First-principles data

| Crystal | Space group | Method | Remark | Result |
|---|---|---|---|---|
| BaPuBr6 | R-3 | r²SCAN+U | - | unit cell volume (hexagonal axes) 928.3 Å³; number of formula units Z 3; volume per atom 38.68 Å³ |
| strontium tin sulfide (SrSnS3) | P6_3/mmc | MACE-MPA-0 (machine-learned potential) | - | unit-cell volume (Z = 2) 254.9 Å³; volume per atom 25.49 Å³ |
| vanadium tantalum telluride (VTaTe4) | P2/m | PET-OMat-S (machine-learned potential) | doubtful: it relaxed to a cell whose proportions differ from the given one's by over 8% | cell volume V 174.6 Å³; number of atoms in the cell 6; volume per atom 29.09 Å³ |
| potassium praseodymium bismuth selenide (K3PrBi2Se6) | C2/m | r²SCAN+rVV10 | - | volume of the conventional unit cell (24 atoms) 727.7 Å³ |
| Al5P4Sb | I-4m2 | PET-OMAD-S (machine-learned potential) | - | unit cell volume 439.2 Å³; number of formula units Z 2 |
| Sn4AsP3 | P-3 | r²SCAN+rVV10 | - | volume of the unit cell 416.3 Å³; number of formula units Z 2 |
| C17H9ClN2O2 | P-1 | r²SCAN+rVV10 | - | unit-cell volume 646.7 Å³; number of formula units Z 2; volume per atom 10.43 Å³ |
| CaFeO(AsO4) | P212121 | r²SCAN+U | - | volume of the conventional unit cell 401.9 Å³; number of formula units Z 4 |
| copper indium gallium oxide (Cu2InGaO4) | P-6m2 | PBEsol | - | cell volume V (16 atoms) 196.1 Å³; volume per atom 12.25 Å³ |
| thallium lanthanum scandium telluride (Tl3La2ScTe6) | C2/m | r²SCAN+rVV10 | - | unit-cell volume 846.0 Å³; number of atoms in the cell 24 |
| SnPbSi6 | P-42m | LDA | - | volume of the conventional unit cell 185.1 Å³; number of formula units Z 1; volume per atom 23.14 Å³ |
| NaPd3Pb5 | P6/mmm | r2SCAN | - | unit cell volume (Z = 1) 231.2 Å³ |
| full-Heusler Co2MnSi | - | r2SCAN | - | conventional cell volume 173.9 Å³; number of formula units Z 4 |
| Hf3SiO8 | Immm | PBEsol | - | volume of the unit cell (24 atoms) 268.1 Å³ |
| calcium bismuth tantalum oxide (CaBiTaO5) | Pbca | r²SCANh | - | volume of the conventional unit cell (Z = 8) 911.4 Å³ |
| Hf-Zr-In-Ga compound HfZrInGa | P4mm | OFR2 | - | unit cell volume 78.09 Å³; number of formula units Z 1 |
| GeSi | C2/m | Tersoff (force field) | - | cell volume V 510.6 Å³; number of formula units Z 12 |
| strontium iridium rhodium oxide (SrIrRhO6) | P312 | r²SCAN-L | - | unit cell volume (9 atoms) 125.8 Å³ |
| HfZr5O6 | P-62m | TM | - | cell volume V 153.7 Å³; number of atoms in the cell 12; volume per atom 12.81 Å³ |
| B3N2P | I-4m2 | SCAN | - | cell volume V 91.54 Å³; number of formula units Z 2 |
| lead tungsten sulfide (Pb3WS6) | Fm-3m | PET-MAD-S 1.6 (machine-learned potential) | - | conventional cell volume 1036 Å³; number of formula units Z 4 |
| Al3AsPSb | C222_1 | BEEF-vdW | - | cell volume 592.3 Å³; number of atoms in the cell 24 |
| Mo-Cu-Al compound Mo4CuAl3 | P3m1 | PBEsol | - | conventional cell volume 119.3 Å³; number of atoms in the cell 8 |
| InCu3O2 | R-3m | PBEsol | - | unit cell volume (hexagonal axes) 277.0 Å³; number of formula units Z 3 |